Computed values

* Y3BiS6 [P21/m]: hybrid DFT (HSE06) total spin moment per formula unit 0.00 μB
* La-Co-In-Sn compound La$_{3}$Co$_{4}$In$_{2}$Sn$_{2}$ [Immm]: DFT-PBE (remark: another spin order may be lower) magnetic moment 5.52 μB per formula unit